ScPdGa in P-6m2 / DFT-r2SCAN / unit cell volume 52.08 Å³ / number of atoms in the cell 3
tetragonal PbTiO3 / DFT-PBEsol / conventional cell volume 62.92 Å³ / number of atoms in the cell 5
AlB7N8 in #44 / PET-MAD-S 1.6+D3(BJ) (machine-learned potential) / unit cell volume 313.1 Å³ / number of formula units Z 2
cubic perovskite CsCaF3 in Pm-3m / WC / unit cell volume 90.57 Å³ / number of atoms in the cell 5 / volume per atom 18.11 Å³
Nb9O21(AsO4) in #82 / DFT-r2SCAN / cell volume (Z = 2) 947.8 Å³ / volume per atom 13.54 Å³
Mo3Al in #71 / DFT-PBEsol / volume of the unit cell 120.8 Å³ / number of formula units Z 2
Ba8SnGe3P8 in P1 / PET-MAD-S 1.6 (machine-learned potential) / cell volume 608.3 Å³ / number of formula units Z 1
Ga4AlSb5 in I-4 / HISS / unit cell volume 569.4 Å³ / number of formula units Z 2 / volume per atom 28.47 Å³
WMo3Se2Te6 in #6 / rev-vdW-DF2 / cell volume 290.6 Å³ / number of formula units Z 1
Y2LaGaN in #123 / PET-MAD-S 1.6 (machine-learned potential) / volume of the unit cell 115.8 Å³ / number of atoms in the cell 5
MgCd3Ga5 in #42 / DFT-r2SCAN / unit cell volume (Z = 4) 701.3 Å³ / volume per atom 19.48 Å³
BaZnW2Te6 in P-1 / DFT-r2SCAN / unit cell volume (Z = 4) 1228 Å³
Sn2Mg2S3Te in #99 / DFT-r2SCAN / volume of the conventional unit cell (8 atoms) 205.4 Å³
Mo3Ag in #71 / r2SCAN+SOC / volume of the conventional unit cell 128.0 Å³ / number of atoms in the cell 8
EuBiW2O9 in #62 / RPBE / unit cell volume 793.5 Å³ / number of formula units Z 4
Ca7Ta16TeO48 in #8 / DFT-r2SCAN / cell volume V 1876 Å³ / number of formula units Z 2 / volume per atom 13.03 Å³
PtS in P42/mmc / MACE-MPA-0 (a learned potential that was trained on PBE), at its own relaxed structure and not DFT's / unit cell volume 76.32 Å³ / number of formula units Z 2
Mg3LiHg2 in #123 / DFT-r2SCAN / volume of the conventional unit cell 120.3 Å³ / number of formula units Z 1 / volume per atom 20.05 Å³
CdInAlGeN4 in #7 / r2SCAN+rVV10 / unit cell volume 205.3 Å³ / number of atoms in the cell 16
AlN in #225 / DFT-PBE / unit cell volume 67.33 Å³ / number of atoms in the cell 8 / volume per atom 8.416 Å³
Cs2TlHgBr2Cl4 in I4/mmm / r2SCAN+rVV10 / unit cell volume (20 atoms) 649.4 Å³
Ga2AlAs3 in P3m1 / SevenNet-l3i5 (machine-learned potential) / volume of the unit cell (Z = 1) 142.7 Å³ / volume per atom 23.78 Å³
In2GaAlSe6 in #8 / PBE+D3(BJ) / unit cell volume 533.3 Å³ / number of atoms in the cell 20
cubic BaTiO3 / AM05 / unit cell volume (Z = 1) 63.04 Å³